* triclinic TlNp6O18 [P1, no. 1], neptunium-237 Mössbauer spectra: r2SCAN meta-GGA mean isomer shift δ with respect to NpAl2 -52 mm/s